Simulation summary

SrCd2P2 (P-3m1) / DFT (r2SCAN) / strongest infrared line 227 cm-1 / strongest infrared line's intensity 1633 km/mol / total infrared intensity 2498 km/mol / highest polar longitudinal frequency 293 cm-1
Ho3Ir4Ge13 (Pm-3n) / DFT (r2SCAN) (remark: 4f levels left out) / calculated band gap with spin-orbit coupling 0.00 eV
Pt3Cd (Pm-3m) / GAM / lowest optical phonon at the zone centre (negative if imaginary) 122.1 cm⁻¹
In2SnF4 (I4/mmm) / rVV10 / formation energy -2.09 eV/atom
Hf4Ta4Te3Se (I4mm) / r²SCAN+D3(BJ) / density of states within about 0.4 eV of the Fermi level 0.556 states/eV per atom / energy of mixing from HfTaSe and HfTaTe in the P4/nmm structure 4.377 meV/atom
LiSrGa4 (P6/mmm) / DFT (r2SCAN) / density 5.06 g/cm³ / energy above competing phases 30 meV/atom / cohesive energy 2.90 eV/atom / states at Fermi level 0.32 per eV per atom
Cs3In2Br9 (P6_3/mmc), (0001) slab, terminated by Cs over 3 Br, from the bulk band edges / r²SCAN+rVV10 / surface ionization energy 6.56 eV
BiRhCl6 (C2) / r²SCAN + spin-orbit coupling / valence spin splitting 46 meV / valence spin splitting coefficient α 0.26 eV Å / conduction spin splitting 0.00 meV
CuSc0.733Ga0.267O2 (R-3m), random alloy / hybrid DFT (HSE06) / calculated band gap 3.41 eV
HfZr2Pd4Sb4 (I-42m) / DFT (r2SCAN) / energy above hull 0.0 meV/atom / cohesive energy 4.84 eV/atom / density 8.42 g/cm³ / formation energy with spin-orbit coupling -0.803 eV/atom
NaCuBi2O2S2 (P-4m2) / MACE-MPA-0+D3(BJ) (machine-learned potential) / bulk modulus 82 GPa
YPtPdIn (F-43m) / hybrid DFT (HSE06) / bulk modulus 120 GPa